Computed values

| Formula | Symmetry | Theory | Remark | Result |
|---|---|---|---|---|
| Sr₃AsCl₃ | Pm3̄m | GGA-PBE | - | conventional cell volume 229.0 Å³; number of atoms in the cell 7; volume per atom 32.71 Å³ |
| cubic GeTe | Fm3̄m | GGA-PBEsol | - | conventional cell volume 206.4 Å³; number of atoms in the cell 8; volume per atom 25.80 Å³ |
| intermetallic CsRbAgBi | P2₁/m | MACE-MPA-0 (machine-learned potential) | - | conventional cell volume (8 atoms) 340.9 Å³ |
| Mo₃Ru₃Ge₂Si | P6̄ | GGA-PBEsol | - | conventional cell volume 129.1 Å³; number of atoms in the cell 9 |
| Fe₃TiSn₂(PO₄)₆ | R3 | r²SCAN+U | - | conventional cell volume (hexagonal axes, 108 atoms) 1392 Å³ |
| calcium palladium oxide (CaPdO₃) | Cmcm | r²SCAN | - | conventional cell volume (20 atoms) 224.2 Å³ |
| Hf₄InC₂As | P6̄m2 | r²SCAN | - | conventional cell volume (Z = 1) 133.3 Å³ |
| intermetallic CaZrAl₂Pb₂ | I4mm | PET-MAD-S 1.6 (machine-learned potential) | - | conventional cell volume (Z = 2) 285.9 Å³ |
| RhCuAl2 | P4/mmm | PET-OMat-S (machine-learned potential) | - | conventional cell volume (Z = 1) 53.78 Å³ |
| Ba2Cu3O4Br2 | C2/m | r²SCAN+rVV10 | - | conventional cell volume (22 atoms) 486.6 Å³; volume per atom 22.12 Å³ |
| intermetallic SrCa₂Au₃ | Cmmm | r²SCAN | - | conventional cell volume (Z = 2) 297.5 Å³; volume per atom 24.79 Å³ |
| RuPt2O6 | P-31m | optB88-vdW | - | conventional cell volume (9 atoms) 106.0 Å³; volume per atom 11.78 Å³ |
| 1T-SnSe2 | P-3m1 | PET-OMAD-S+D3(BJ) (machine-learned potential) | doubtful: it relaxed to a cell whose proportions differ from the given one's by over 8% | conventional cell volume 70.03 Å³; number of atoms in the cell 3 |
| PuSbO₅ | C2/c | r²SCAN | - | conventional cell volume (28 atoms) 387.5 Å³ |
| Ba₄Al₄Si₄H₃ | P3m1 | r²SCAN | - | conventional cell volume (Z = 1) 338.0 Å³ |
| CaCu2O3 | Pmmn | r²SCAN | - | conventional cell volume 146.2 Å³; number of formula units Z 2 |
| In₄SbN₃ | P4̄3m | PET-OMAD-S (machine-learned potential) | - | conventional cell volume (Z = 1) 155.5 Å³ |
| MnZr7Mo8O32 | P1 | r²SCAN+U | - | conventional cell volume 515.5 Å³; number of formula units Z 1 |
| ordered Ba₁.₅Ca₀.₅AsF | P1̄ | HSE06+D3 | - | conventional cell volume (16 atoms) 425.9 Å³ |
| ordered Sn₀.₂Si₀.₁Ge₀.₇C | C2 | r²SCAN | - | conventional cell volume (40 atoms) 501.3 Å³ |
| half-Heusler ThNiSn | - | r²SCAN | - | conventional cell volume 282.5 Å³; number of formula units Z 4; volume per atom 23.54 Å³ |
| TaPtSe2Te2 | P3m1 | rev-vdW-DF2 | - | conventional cell volume 149.2 Å³; number of formula units Z 1 |
| zirconium cobalt boride (Zr₄Co₂B) | Fd3̄m | GGA-PBE | - | conventional cell volume (Z = 16) 1906 Å³ |
| francium platinum oxide (Fr₄PtO₄) | I4/m | r²SCAN+rVV10 | - | conventional cell volume (Z = 2) 456.1 Å³; volume per atom 25.34 Å³ |